Calculations on monoclinic Pb2O3 (P2_1/c) with r²SCAN yield a specific heat capacity at 300 K of 0.233 J/(g K).
With r²SCAN, we obtain for tetragonal Zr3GeO8 (I-42m) a specific heat capacity at 300 K of 0.470 J/(g K).